Computed values

Formula; Symmetry; Case; Functional; Remark; Result
trigonal Ba₃Se₂Po; P3̄m1, #164; -; HSE; -; "calculated lowest direct band-gap energy E_dir 2.502 eV; harmonic average of the effective mass of holes over crystal directions 0.520 m₀"
rhombohedral Mg₂In₂O₅; R3m, #160; +1.5% uniaxial strain along [0001]; GGA-PBEsol; -; calculated lowest direct band-gap energy E_dir 1.629 eV
hexagonal PaNb₃O₁₀; P6mm, #183; -; HSE06 with spin-orbit coupling where it matters, averaged at 300 K, over all directions; -; average effective mass of holes with the HSE06 hybrid functional 1.99 m₀
monoclinic Pt₂Ag₅; C2/m, #12; -; r²SCAN; -; resistivity–mean free path product along the worst axis 16.8 ×10⁻¹⁶ Ω m²
non-crystalline Ni₅₀W₁₇Ta₈B₂₅ (at.%); -; -; r²SCAN; a learned potential made the glass; "harmonic lattice specific heat C_V at 500 K 0.301 J g⁻¹ K⁻¹; harmonic lattice specific heat C_V at 600 K 0.306 J g⁻¹ K⁻¹"
P4/mmm MnIr(112) on P-4m2 HgCdTe2(112) [zincblende (110)]; -; -; r2SCAN+rVV10 with HSE06 band edges; this method failed a lab check: a barrier's change between two metals on one substrate; "barrier height Φ_Bn -0.411 eV; barrier height Φ_Bp 0.844 eV"
tetragonal Pt₆GaBi; P4/mmm, #123; -; r²SCAN; -; bulk modulus K 203 GPa
trigonal Pa₂CH₂; P3̄m1, #164; -; r²SCAN; -; electronic density of states N(E_F) with SO coupling 0.53 per eV per atom
scheelite-type HfGeO₄; -; -; r²SCAN; -; "shear modulus 104 GPa; Young's modulus (Y) 272 GPa"
monoclinic La₆Co₃Ag; P2₁/m, #11; -; r²SCAN; -; electronic DOS at the Fermi energy 0.66 per eV per atom
spiroffite-type Co₂Te₃O₈; -; -; r2SCAN+U; -; "Pugh ratio (K/G) 1.83; longitudinal wave velocity 4.11 km/s; transverse wave speed c_T 2.31 km/s; mean sound velocity v_m 2.57 km/s; Debye temperature 312 K; minimum lattice contribution to the thermal conductivity 0.81 W/(m K)"
hexagonal Zr₃Ir₂Zn₃; P6̄2m, #189; -; r²SCAN; -; "optical dielectric constant (real part, 633 nm) -2.8; imaginary permittivity ε″ at 633 nm 19"
orthorhombic KLiThS₃; Cmcm, #63; -; r2SCAN+rVV10; -; "average Bader charge of K 0.84 e; average Bader charge of Li 0.87 e; average Bader charge of Th 2.36 e; average Bader charge of S -1.35 e"
orthorhombic LiVO₂(TeO₃); P2₁2₁2₁, #19; Li antisite on the Te site (Li_Te), in the growth that favours it most; r2SCAN with HSE06 band edges; -; "defect formation energy of the +1 charge state for E_F at the valence band edge 2.22 eV; defect formation energy of the 0 charge state for E_F at the valence band edge 4.29 eV; defect formation energy of the -1 charge state for E_F at the valence band edge 5.55 eV; defect formation energy of the -3 charge state for E_F at the valence band edge 9.30 eV"
delta-Ga₂O₃; -; neutral Ga vacancy (V_Ga) (site 1 of 2), 40-atom cell; GGA-PBEsol; -; "total magnetic moment per cell 3.001 μ_B; largest local magnetic moment (spin contribution) 0.425 μ_B"
cubic RbHgTlTe; F4̄3m, #216; -; r2SCAN+rVV10; -; formation energy from the elements -0.55 eV per atom